First-principles data

- Ba3TeS2(01-12) surface (space group P-3m1): r²SCAN+rVV10 semilocal ionisation potential IP = E_vac − E_V 4.18 eV, surface electron affinity χ from a semilocal functional 2.37 eV
- NaCs2Sb(0001) surface (space group P63/mmc): r²SCAN+rVV10 semilocal ionisation potential IP = E_vac − E_V 1.80 eV, surface electron affinity χ from a semilocal functional 0.83 eV